At the r2SCAN level, LiCl (P63/mmc) shows a unit-cell volume of 66.72 Å³, a number of atoms in the cell of 4 and a volume per atom of 16.68 Å³.
At the PET-MAD-S 1.6+D3(BJ) (machine-learned potential) level, monoclinic arsenic telluride (As$_2$Te$_3$) (C2/m, #12) shows a unit-cell volume of 283.3 Å³ and a number of formula units Z of 2.
According to r2SCAN, tetragonal magnesium thioaluminate (MgAl$_2$S$_4$) (I$\bar{4}$, #82) has a unit-cell volume (Z = 2) of 310.0 Å³.
According to MACE-MPA-0 (machine-learned potential), tetragonal MgCu$_2$TiTe$_4$ (I$\bar{4}$, #82) has a unit-cell volume (16 atoms) of 474.8 Å³.
According to BEEF-vdW, In2SbGaAlAs5 (Cm) has a unit-cell volume of 565.5 Å³ and a number of atoms in the cell of 20.
At the r2SCAN+SOC level, orthorhombic KNaS (Pnma, #62) shows a unit-cell volume (Z = 4) of 412.1 Å³.
At the r2SCAN+U level, monoclinic Pr$_2$ZnMnO$_6$ (C2/m, #12) shows a unit-cell volume of 233.2 Å³, a number of formula units Z of 2 and a volume per atom of 11.66 Å³.
At the GFN1-xTB (tight binding) level, tetragonal CoNiSi$_4$ (P4/mmm, #123) shows a unit-cell volume of 84.96 Å³ and a number of formula units Z of 1.